Calculated properties

NaGaGe₂O₆ (C2/c, No. 15)
functional: DFT-r2SCAN
static relative permittivity: 9.1

CaCoB (P4/nmm, No. 129)
functional: r2SCAN+rVV10
elastic constant C11: 207 GPa
elastic constant C12: 35.7 GPa
elastic constant C13: 18.7 GPa
elastic constant C33: 76.1 GPa
elastic constant C44: 20.5 GPa
elastic constant C66: 89.1 GPa

C₁₆H₁₀Cl₂N₂O₄ (P2₁/c, No. 14)
functional: r2SCAN+rVV10 shifted to the HSE06 gap
RI (long-wavelength limit): 1.98
optical permittivity ε_opt: 3.92
long-wavelength refractive-index anisotropy: 0.458
optical anisotropy Δn (589 nm): 2.054
photon energy at which the direct absorption coefficient reaches 1 μm⁻¹: 1.85 eV
computed onset energy in excess of the band gap E_g: 0.04 eV

Ti₄MoAl (Cmmm, No. 65)
functional: r2SCAN with the coupling to phonons
linear specific heat coefficient at the r2SCAN level: 17.28 mJ/(mol K²)